DFT results

We ran r2SCAN meta-GGA on CNTi<sub>2</sub> (space group P4/mmm, No. 123) and found that its cell volume (Z = 1) is 39.11 Å³ and its volume per atom is 9.779 Å³. When ScInN2 (space group R-3m) is calculated with r2SCAN meta-GGA, the cell volume (hexagonal axes) is 143.9 Å³ and the number of atoms in the cell is 12. When AgAl<sub>2</sub>CuTi<sub>2</sub> (space group P-6m2, No. 187) is calculated with HSE06 hybrid DFT, the cell volume (Z = 1) is 93.86 Å³. We ran DFT (PBEsol) on rock salt SSr (space group Fm-3m, No. 225) and found that its cell volume is 212.6 Å³ and its number of atoms in the cell is 8. When CdHg<sub>3</sub>Te<sub>4</sub> (space group P-43m, No. 215) is calculated with SevenNet-l3i5+D3(BJ) (machine-learned potential), the cell volume is 280.5 Å³ and the number of formula units Z is 1. We ran DFT (PBEsol) on Br<sub>2</sub>Cl<sub>2</sub>MgRb<sub>2</sub> (space group I4/mmm, No. 139) and found that its cell volume (14 atoms) is 420.1 Å³. We ran r2SCAN meta-GGA on Si<sub>4</sub>Tc<sub>3</sub>Y<sub>2</sub> (space group P2<sub>1</sub>/c, No. 14) and found that its cell volume (Z = 2) is 290.0 Å³ and its volume per atom is 16.11 Å³. We ran DFT (PBEsol) on Hf<sub>2</sub>O<sub>6</sub>PbSr (space group P4/mmm, No. 123) and found that its cell volume (10 atoms) is 137.9 Å³ and its volume per atom is 13.79 Å³. When Cu6SnGe (space group Pmm2) is calculated with DFT (PBE), the cell volume is 110.4 Å³ and the number of formula units Z is 1. When Se<sub>4</sub>SnTe<sub>8</sub>Zn<sub>11</sub> (space group P1, No. 1) is calculated with r²SCAN+rVV10, the cell volume is 642.5 Å³ and the number of formula units Z is 1. When NiPdZn10 (space group Imm2) is calculated with MACE-MPA-0 (machine-learned potential), the cell volume (Z = 2) is 336.2 Å³. When TeTi (space group F-43m, No. 216) is calculated with SevenNet-0 (machine-learned potential), the cell volume (8 atoms) is 259.8 Å³.